InGeTe in R-3m, (0001) surface by r2SCAN+rVV10 => γ$_{surf}$ 0.13 J m-2
ordered Sn$_{0.5}$Ge$_{1.5}$C in No. 156, (11$\bar{2}$0) facet, film thickness 5.4 Å by r2SCAN+D3(BJ)+SOC (remark: doubtful: it includes the strain energy of another functional's geometry) => γ$_{surf}$ 0.97 J m-2